DFT results

HfZr2Mn3 (P-3m1), no spin; DFT (LDA) (remark: doubtful: it includes the strain energy of another functional's geometry); E − E<sub>FM</sub> (FM-initialized reference) -559.7 meV per Mn atom
NbNiGe (I4/mmm); SOGGA11; density of states within about 0.2 eV of the Fermi energy 0.743 states/eV per atom
barium fluosilicate (BaSiF<sub>6</sub>) (R-3m), B<sub>Si</sub>; r2SCAN with HSE06 band edges; zero-phonon line for electron capture in charge state 0 7.68 eV; relaxation energy for electron capture in charge state 0 1.78 eV; avg. phonon energy (e⁻ capture at q = 0) 53 meV; lower bound on the electron–phonon coupling strength (Huang–Rhys S) for electron capture at defect charge 0 33.4; classical activation energy for non-radiative electron capture by a centre of charge 0 4.90 eV; vertical emission energy for radiative electron capture by the 0 state 5.90 eV
Pb<sub>6</sub>LaO<sub>7</sub>Cl (C2/m); r2SCAN+rVV10; B<sub>0</sub> 30 GPa